Simulation summary

At the r2SCAN level, ZnHfN2 (P3m1) (remark: signs depend on the cell's orientation) shows a piezoelectric modulus e15 of 1.10 C/m², a piezoelectric modulus e22 of -2.04 C/m², a piezoelectric modulus e31 of 0.04 C/m² and a piezoelectric modulus e33 of -0.48 C/m². At the r2SCAN level, Y2WO6 (P2_12_12_1) (remark: signs depend on the cell's orientation) shows a piezoelectric modulus e14 of 0.18 C/m², a piezoelectric modulus e25 of 0.68 C/m² and a piezoelectric modulus e36 of -0.10 C/m². At the r2SCAN+rVV10 and r2SCAN level, WOBr4 (I4) (remark: signs depend on the cell's orientation) shows a piezoelectric modulus e14 of 0.00 C/m², a piezoelectric modulus e15 of 0.05 C/m², a piezoelectric modulus e31 of 0.00 C/m² and a piezoelectric modulus e33 of 2.06 C/m². According to r2SCAN+U and HSE06, MnAlW2O8 (Pc) (remark: signs depend on the cell's orientation) has a piezoelectric modulus e11 of -0.18 C/m², a piezoelectric modulus e12 of -0.25 C/m², a piezoelectric modulus e13 of -0.03 C/m², a piezoelectric modulus e15 of 0.49 C/m², a piezoelectric modulus e24 of 0.14 C/m² and a piezoelectric modulus e26 of -0.09 C/m². According to r2SCAN, Be2GeSiAs4 (I-4) (remark: signs depend on the cell's orientation) has a piezoelectric modulus e14 of -0.16 C/m², a piezoelectric modulus e15 of 0.00 C/m², a piezoelectric modulus e31 of -0.02 C/m² and a piezoelectric modulus e36 of -0.15 C/m². According to r2SCAN+rVV10 and r2SCAN, Mg2Sn2As3P (C2) (remark: signs depend on the cell's orientation) has a piezoelectric modulus e34 of -0.06 C/m² and a piezoelectric modulus e36 of -0.06 C/m². According to r2SCAN+U and HSE06, MgFeTeO6 (P312) (remark: signs depend on the cell's orientation) has a piezoelectric modulus e14 of 0.16 C/m² and a piezoelectric modulus e22 of -0.43 C/m². At the r2SCAN level, KNdP4O12 (P2_1) (remark: signs depend on the cell's orientation) shows a piezoelectric modulus e14 of 0.11 C/m², a piezoelectric modulus e16 of -0.04 C/m², a piezoelectric modulus e21 of 0.12 C/m², a piezoelectric modulus e22 of 0.33 C/m², a piezoelectric modulus e23 of -0.05 C/m² and a piezoelectric modulus e25 of 0.14 C/m². At the r2SCAN+rVV10 and r2SCAN level, Ba2BiInSe5 (Cmc21) (remark: signs depend on the cell's orientation) shows a piezoelectric modulus e15 of 0.30 C/m², a piezoelectric modulus e24 of 0.14 C/m², a piezoelectric modulus e31 of 0.09 C/m², a piezoelectric modulus e32 of 0.37 C/m² and a piezoelectric modulus e33 of -0.05 C/m². At the r2SCAN+U and HSE06 level, Ca2CrVO7 (Cm) (remark: signs depend on the cell's orientation) shows a piezoelectric modulus e11 of 0.41 C/m², a piezoelectric modulus e12 of -0.08 C/m², a piezoelectric modulus e13 of -0.05 C/m², a piezoelectric modulus e15 of -0.20 C/m², a piezoelectric modulus e24 of 0.30 C/m² and a piezoelectric modulus e26 of -0.06 C/m². At the r2SCAN+U and HSE06 level, GaWMoO6 (Pc) (remark: signs depend on the cell's orientation) shows a piezoelectric modulus e11 of -0.43 C/m², a piezoelectric modulus e12 of -0.40 C/m², a piezoelectric modulus e13 of 0.13 C/m², a piezoelectric modulus e15 of 0.10 C/m², a piezoelectric modulus e24 of 0.14 C/m² and a piezoelectric modulus e26 of -0.27 C/m². According to r2SCAN+rVV10 and r2SCAN, Cu2MoS4 (P-42m) (remark: signs depend on the cell's orientation) has a piezoelectric modulus e14 of 0.03 C/m² and a piezoelectric modulus e36 of 0.08 C/m². According to r2SCAN, Bi2O2(SO3) (P1) (remark: signs depend on the cell's orientation) has a piezoelectric modulus e21 of 1.19 C/m², a piezoelectric modulus e22 of 3.18 C/m², a piezoelectric modulus e23 of 0.78 C/m², a piezoelectric modulus e24 of 0.00 C/m², a piezoelectric modulus e25 of -0.29 C/m² and a piezoelectric modulus e26 of -0.33 C/m². According to r2SCAN, Ag2CdSiSeS3 (Cm) (remark: signs depend on the cell's orientation) has a piezoelectric modulus e31 of 0.25 C/m², a piezoelectric modulus e32 of -0.27 C/m², a piezoelectric modulus e33 of -0.01 C/m² and a piezoelectric modulus e35 of 0.02 C/m². According to r2SCAN+rVV10 and r2SCAN, SbAsP2 (Cm) (remark: signs depend on the cell's orientation) has a piezoelectric modulus e11 of 0.29 C/m², a piezoelectric modulus e12 of -0.20 C/m², a piezoelectric modulus e13 of 0.01 C/m², a piezoelectric modulus e15 of 0.30 C/m², a piezoelectric modulus e24 of -0.21 C/m² and a piezoelectric modulus e26 of 0.05 C/m². At the r2SCAN+rVV10 and r2SCAN level, BaAgAuGeS4 (C2) (remark: signs depend on the cell's orientation) shows a piezoelectric modulus e34 of 0.06 C/m² and a piezoelectric modulus e36 of 0.14 C/m².